DFT results

compound, space group, theory, result
orthorhombic Ni1 Pt2 Zn1, No. 65, r2SCAN with spin–orbit coupling, μ_orb of Pt (spins ∥ b) 0.030 μ_B
ScCrIr4Ga2, P4/mmm, r2SCAN with spin–orbit coupling, m_orb(Cr) for M ∥ c 0.032 μ_B; Cr orbital magnetic moment (spin quantization axis along a) 0.060 μ_B
YFeC, Imma, r2SCAN with spin–orbit coupling, m_orb(Fe) for M ∥ c 0.065 μ_B; m_orb(C) for M ∥ c -0.003 μ_B; Y orbital magnetic moment (spin quantization axis along a) 0.002 μ_B; C orbital magnetic moment (spin quantization axis along a) 0.004 μ_B
orthorhombic Co1 Pt2, No. 63, r2SCAN with spin–orbit coupling, Co orbital magnetic moment (spin quantization axis along a) 0.084 μ_B; m_orb(Co) for M ∥ c 0.047 μ_B
TiVMnCo, P4mm, r2SCAN with spin–orbit coupling, Co orbital magnetic moment (spin quantization axis along a) 0.035 μ_B
tetragonal C1 Ca2 Mn2 Si2, No. 139, r2SCAN with spin–orbit coupling, C orbital magnetic moment (spin quantization axis along a) 0.001 μ_B
orthorhombic Cu2 Mn1 Pd1, No. 59, r2SCAN with spin–orbit coupling, μ_orb of Cu (spins ∥ b) 0.004 μ_B; Cu orbital magnetic moment (spin quantization axis along a) 0.006 μ_B
tetragonal Au1 N1 Sc2 V1, No. 123, r2SCAN with spin–orbit coupling, m_orb(V) for M ∥ c -0.015 μ_B; μ_orb of V (spins ∥ b) -0.062 μ_B
tetragonal Co1 Mo1 Ta1 Ti1, No. 99, r2SCAN with spin–orbit coupling, Mo orbital magnetic moment (spin quantization axis along a) -0.002 μ_B; Co orbital magnetic moment (spin quantization axis along a) 0.060 μ_B
Co4Ni2Pd3, C2/m, r2SCAN with spin–orbit coupling, μ_orb of Ni (spins ∥ b) 0.055 μ_B
cubic Eu1 H4 Mg1 Ni1, No. 198, r2SCAN with spin–orbit coupling, Eu orbital magnetic moment (spin quantization axis along a) -0.056 μ_B; Ni orbital magnetic moment (spin quantization axis along a) 0.002 μ_B
monoclinic Cu1 F8 K2 Rb1, No. 10, r2SCAN with spin–orbit coupling, m_orb(Cu) for M ∥ [1 0 0.63] 0.008 μ_B; m_orb(Cu) for M ∥ [−0.98 1 0.61] 0.036 μ_B
orthorhombic Co2 Cr1 Ir1, No. 63, r2SCAN with spin–orbit coupling, m_orb(Co) for M ∥ c 0.079 μ_B; Cr orbital magnetic moment (spin quantization axis along a) 0.026 μ_B; Co orbital magnetic moment (spin quantization axis along a) 0.080 μ_B
Co2Ni5Pd4, C2/m, r2SCAN with spin–orbit coupling, μ_orb of Co (spins ∥ b) 0.085 μ_B
tetragonal Cl8 Cr1 Na6, No. 139, r2SCAN with spin–orbit coupling, m_orb(Cr) for M ∥ c -0.030 μ_B
Fe2RhAu, I4/mmm, r2SCAN with spin–orbit coupling, m_orb(Au) for M ∥ c 0.050 μ_B; Au orbital magnetic moment (spin quantization axis along a) 0.049 μ_B